When CsBaCrF6 in Imma is calculated with r2SCAN+U, the convex hull distance ΔE_hull is 46 meV per atom and the ρ_calc is 4.28 g/cm³.
We ran r2SCAN on Ba2MgAu7 in P-4m2 and found that its formation energy from the elements is -0.57 eV/atom.
We ran HISS on NbNiSi in Pnma and found that its volume per atom is 13.1 Å3/atom.
We ran r2SCAN on Ge2B2O5 in P1 and found that its stiffness coefficient c45 is -6.7 GPa, its stiffness coefficient c46 is 11.9 GPa and its stiffness coefficient c56 is 3.2 GPa.
We ran mBEEF on BeCu2SiTe4 in I-42m and found that its calculated band gap is 0.45 eV.
When the (001) surface plane of SrIn4 in C2/m (terminated by In over In and Sr) is calculated with r2SCAN, the Δz of surface In (positive away from the slab center) is 0.05 Å.
We ran r2SCAN+rVV10 on rock-salt SrSe in Fm-3m and found that its K_0 is 47 GPa. Experimentally, it has a bulk modulus of 45 GPa.
We ran TASK on the neutral P vacancy (site 4 of 5) in ordered Ga0.375Al0.625P0.625As0.375 in Cm (32-atom supercell) and found that its highest spin moment of any atom is 0.107 μ_B.
We ran r2SCAN on BaCrSe2F in P21/m and found that its √⟨u_a²⟩ of Se at 298 K is 0.113 Å, its root-mean-square displacement of selenium atoms along b at 298 K is 0.087 Å, its √⟨u_c²⟩ of Se at 298 K is 0.089 Å, its √⟨u_a²⟩ of F at 298 K is 0.104 Å, its root-mean-square displacement of fluorine atoms along b at 298 K is 0.116 Å and its √⟨u_c²⟩ of F at 298 K is 0.167 Å.
We ran r2SCAN+D4 on hafnium trisulfide (HfS3) in P21/m and found that its volume per atom is 20.7 Å3/atom.
When Cs4AuHF2 in P2/m is calculated with r2SCAN+rVV10, the energy offset between the first and second valence bands is 0.67 eV.
We ran r2SCAN on BaCu8As4 in I4/m (remark: metallic, and in good metals electrons carry most of the heat) and found that its κ_e at 300 K (Wiedemann–Franz, PBEsol) is 22 W m-1 K-1, its B/G is 2.60, its longitudinal speed of sound is 4.22 km s⁻¹, its shear sound velocity is 2.13 km s⁻¹, its mean sound speed is 2.39 km s⁻¹, its Debye temperature θ_D is 279 K and its minimum lattice thermal conductivity is 0.73 W m-1 K-1.
We ran LDA on Mn2P in I4/mcm (+3.6% shear strain between [001] and [110]) and found that its lowest zone-center optical phonon frequency (negative if imaginary) is 198.0 cm^-1.
When MgScS2 in R-3m is calculated with r2SCAN, the width of the photon-energy range with hyperbolic dispersion is 0.63 eV and the average interband ε₂ between 800 and 2500 nm is 1.6.
We ran LDA on the neutral Si vacancy (next to 3 Co and 6 V) in VCoSi in P-62m (27-atom supercell) and found that its density of states within about 0.4 eV of the Fermi energy is 1.160 states/eV per atom, its DOS spin polarization near E_F is 3.52 %, its total spin moment per cell is 2.53 μ_B and its highest spin moment of any atom is 0.170 μ_B.
We ran r2SCAN+rVV10 on ZnC6O3NH14Cl in P-1 and found that its hole polaron level above the VBM is 2.10 eV and its stabilisation energy of the self-trapped hole relative to the delocalised hole is 0.953 eV.
When vanadium dioxide (VO2) in P-1 is calculated with r2SCAN+U, the nearest-neighbour bond length d(V–O) is 1.72 Å.
When CGe8Si3 in P3m1 is calculated with PET-OMAD-S (machine-learned potential), the volume per atom is 20.0 Å3/atom.
We ran r2SCAN+rVV10 on amorphous zinc silicon tin indium oxide (Si/(Zn+Si+Sn+In) = 0.2, Sn/(Zn+Si+Sn+In) = 0.15, In/(Zn+Si+Sn+In) = 0.12) (remark: a learned potential made the glass) and found that its volumetric mass density is 5.305 g/cm³, its tensile modulus is 96.907 GPa, its ⟨CN_cation⟩ is 4.655, its average bond length is 1.972 Å and its energy of formation from the elements is -1.985 eV/atom.
When Cd4Zn2SeS3Te2 in C2 (-3% biaxial strain parallel to (001)) is calculated with PBEsol, the lowest zone-center optical phonon frequency (negative if imaginary) is 30.86 cm^-1.
When Mo5Si2 in I-4m2 is calculated with r2SCAN, the volume per atom is 14.4 Å3/atom.
When VPd4Cu in Pmmm is calculated with r2SCAN, the stiffness coefficient c11 is 287 GPa, the stiffness coefficient c12 is 137 GPa, the stiffness coefficient c13 is 96.9 GPa, the stiffness coefficient c22 is 236 GPa, the stiffness coefficient c23 is 169 GPa and the stiffness coefficient c33 is 267 GPa.
We ran r2SCAN on La12In3Sn in P4/mmm and found that its resistivity–mean free path product along the worst axis is 19.9 ×10⁻¹⁶ Ω m² and its degree of transport spin polarisation is -7 %.
When ordered Zn0.25Cd0.5Hg0.25Se in Pmm2 is calculated with HSE12s, the calculated smallest direct gap is 1.228 eV.